Simulation summary

Crystal; Space group; Case; Theory; Remark; Result; measured
SnS0.9Te0.1; Pnma; random alloy; HSE06 hybrid DFT; -; gaps to the conduction edge at other points (near k = (0, 0.49, 0.12)) 1.44 eV; -
SiO2; C2221, no. 20; B atom occupying a Si lattice site; r2SCAN with HSE06 band edges; further charges may be stable; "zero phonon line (electron capture at charge 0) 4.38 eV; relaxation energy (electron capture at charge 0) 1.40 eV; mean phonon energy (electron capture at charge 0) 110 meV; classical barrier to nonradiative capture (electron capture at charge 0) 1.59 eV; emission peak if radiative (electron capture at charge 0) 2.98 eV; emission width at 300 K (electron capture at charge 0) 0.94 eV"; -
Ga2TaSbO8; Cmmm, no. 65; n-type carriers; r2SCAN+SOC; -; "Seebeck coefficient at 900 K (doping 1e+18 per cm³) -667 μV/K; Seebeck coefficient at 900 K (doping 1e+19 per cm³) -470 μV/K; Seebeck coefficient at 900 K (doping 1e+20 per cm³) -278 μV/K; Seebeck coefficient at 900 K (doping 1e+21 per cm³) -115 μV/K"; -
Pb3ZrF10; Cmcm; -; r2SCAN meta-GGA; -; "mean Bader charge (Pb) 1.65 e; mean Bader charge (Zr) 2.88 e; mean Bader charge (F) -0.78 e"; -
ZnSbF5; C2/c, no. 15; -; r2SCAN meta-GGA; -; elastic constant (C46) -4.7 GPa; -
olivine-type CaYGaO4; -; at T = 300 K; r2SCAN meta-GGA; -; "frequency below which heat is carried (50%) 66 cm-1; frequency below which heat is carried (90%) 153 cm-1"; -
Co3Si; Pm-3m, no. 221; -; PBEsol+DMFT; -; "largest lasting moment of a d shell in the paramagnet 0.469 μB; largest instantaneous moment of a d shell 1.495 μB; mass enhancement of the quasiparticles 1.825"; -
Y4Zr3O12; P-1, no. 2; -; r2SCAN meta-GGA; -; "elastic constant (C45) -2.2 GPa; elastic constant (C46) 3.0 GPa; elastic constant (C56) 6.1 GPa"; -
CsInThBr6; P-31c; -; r2SCAN+rVV10; -; "energy above hull 73 meV/atom; cohesive energy 3.76 eV/atom; density 4.34 g/cm³; formation energy with spin-orbit coupling -1.682 eV/atom"; -
BaLa5Zn4; P4/mmm, no. 123; -; r2SCAN meta-GGA; -; "log moment slope with log volume 2.04; hydrostatic bulk modulus 28.6 GPa"; -
HfSi; Cmcm, no. 63; -; r2SCAN meta-GGA; -; "mean Bader basin volume (Hf) 14.6 Å³; mean Bader basin volume (Si) 19.1 Å³"; -
ZnCrF5; C2/c, no. 15; start: HSE06; DFT (HSE06); -; band gap of the HSE06 run from which G0W0 starts 5.32 eV; -
Ba2UPuS6; P21/c, no. 14; -; r2SCAN+rVV10; -; formation energy -2.1 eV/atom; -
SrAuSnF7; P1, no. 1; -; r2SCAN meta-GGA; -; "density 5.46 g/cm³; energy above competing phases 53 meV/atom; cohesive energy 4.23 eV/atom; states at Fermi level 0.09 per eV per atom"; -
Ca3MnCl8; R-3m, no. 166; -; r2SCAN+U+rVV10; -; net magnetic moment 0.0 μB/atom; -
ordered Ba0.5Sr2.5Bi2; C2/m, no. 12; -; r2SCAN+rVV10; -; computed band gap 0.0 eV; -
FePd8Au2; C2/m; -; r2SCAN meta-GGA; -; "sizes of spin moments (with spin-orbit coupling, Fe) 3.63 μB; sizes of spin moments (with spin-orbit coupling, Pd) 0.28 μB; net spin moment (with spin-orbit coupling) 5.78 μB per formula unit"; -
Ta deposited on Si (100); -; -; r2SCAN with HSE06 band edges; -; "electron barrier 0.366 eV; hole barrier 0.753 eV"; Ta on Si: Schottky barrier for electrons = 0.58 eV (n-type Si)
PtGe2O6; Pbcn; interstitial Cu; r2SCAN, against HSE06's band edges; -; "defect's donor level, below the conduction-band bottom 0.60 eV; defect's deepest level, from the nearer band edge 1.53 eV"; -
ordered RbMg0.5Cd0.5As; P-4m2, no. 115; -; DFT-LDA; -; "hole mass (harmonic mean over directions) 0.432 m_e; shear modulus (Hill average) 14.48 GPa; Young's modulus (Hill average) 37.12 GPa; elastic constant C11 71.30 GPa; elastic constant C12 10.30 GPa"; -
MgAl2HfO6; R3, no. 146; -; r2SCAN meta-GGA; -; static dielectric constant 13; -
Sr2Ru3O8; C2/m, no. 12; -; r2SCAN meta-GGA; -; isochoric specific heat at 298 K 0.418 J/(g K); -
SnSi11; P-4m2; -; DFT (PBEsol); -; elastic Debye temperature 530.5 K; -
CsSr2PuO5; Immm, no. 71; -; r2SCAN+U; -; volume 18 Å³/atom; -
La5CoGa2; Pbam, no. 55; -; r2SCAN meta-GGA; -; "width of hyperbolic range 0.00 eV; mean interband ε2 from 800 to 2500 nm 44"; -
Ti2Ni9Sb; P4/mmm, no. 123; Pb atom occupying a Sb lattice site, 1 out of 4; r2SCAN meta-GGA; -; density of states within about 0.4 eV of the Fermi level 0.454 states/eV per atom; -
half-Heusler ErAuSn; F-43m, no. 216; p-type transport; r2SCAN+SOC; The undoped crystal's own electrons and holes change the coefficient by 10 μV/K or more up to 10²⁰ per cm³ at 300 K, up to 10²⁰ at 600 K and up to 10²⁰ at 900 K, and the second set's often at heavier doping and lower temperature too. Those values, of which some even have their sign reversed, hang on the overlap, and on giving electrons and holes the same relaxation time. r2SCAN can close a real gap. In the DFT code and without spin-orbit coupling, HSE06 gives these bands a gap of 0.20 eV; "highest power factor over relaxation time (300 K) 3.6 ×10¹⁰ W/(m K² s); highest power factor over relaxation time (600 K) 11 ×10¹⁰ W/(m K² s); highest power factor over relaxation time (900 K) 23 ×10¹⁰ W/(m K² s)"; -
TiRu3Al2(101) slab; P4/mmm, no. 123; film thickness 11.4 Å; r2SCAN meta-GGA; -; "mean distance to the nearest neighbour 2.529 Å; distance between the film's outermost nuclei 10.14 Å; shortest distance between two atoms 2.471 Å"; -
MgMn3SeSTe2; Cm, no. 8; with the lattice vectors of MgCd3SeSTe2; GW (G₀W₀@r2SCAN); -; computed band gap 1.8 eV; -
Mn4CoRu; Cmmm; -; r2SCAN meta-GGA; -; "site moments (Co) 1.38 μB; site moments (Ru) 0.09 μB"; -
ScPd6Cu; P4/mmm; -; r2SCAN meta-GGA; -; "mean Bader basin volume (Sc) 9.7 Å³; mean Bader basin volume (Pd) 16.4 Å³; mean Bader basin volume (Cu) 11.5 Å³"; -
SrSiAs2; I-42d, no. 122; -; r2SCAN meta-GGA; -; volume 25 Å³/atom; -